* B2 NiAl, uniaxial strain ε = +1% along [111]: PBEsol frequency of the lowest Γ-point optical mode (negative values denote imaginary frequencies) 288.9 cm^-1
* trigonal NbMoCN (space group No. 156): r2SCAN frequency of the lowest Γ-point optical mode (negative values denote imaginary frequencies) 195.2 cm^-1, phonon-limited in-plane resistivity ρ_ab at 300 K 40.70 μΩ-cm, phonon-limited resistivity along the c axis at 300 K 46.69 μΩ-cm, λ_ep 0.414, electron mean free path at 300 K 5.543 nm
* tetragonal WMo₂Pt (space group No. 123): PET-OMat-S (machine-learned potential) frequency of the lowest Γ-point optical mode (negative values denote imaginary frequencies) 111.8 cm^-1
* trigonal HfNbN (space group No. 156): MACE-MPA-0 (machine-learned potential) frequency of the lowest Γ-point optical mode (negative values denote imaginary frequencies) 129.2 cm^-1
* tetragonal CaCuO₂ (space group No. 123), under an applied pressure of 20 GPa: PET-OMAD-S (machine-learned potential) frequency of the lowest Γ-point optical mode (negative values denote imaginary frequencies) 125.6 cm^-1
* GaAlN2 (space group P4/mmm), -3% uniaxial strain along [001], other dimensions held: LDA frequency of the lowest Γ-point optical mode (negative values denote imaginary frequencies) 240.0 cm^-1
* tetragonal HfTi₂N₃ (space group No. 139): r2SCAN frequency of the lowest Γ-point optical mode (negative values denote imaginary frequencies) 162.7 cm^-1
* rhombohedral ordered AlP₀.₂₅As₀.₇₅ (space group No. 160): PET-OMat-S (machine-learned potential) frequency of the lowest Γ-point optical mode (negative values denote imaginary frequencies) 59.82 cm^-1, average lattice thermal conductivity at 300 K 47.76 W/(m K), κ_L (⊥ c, 300 K) 54.26 W/(m K), isotopically pure lattice thermal conductivity κ_pure at 300 K, averaged over x, y and z 47.76 W/(m K)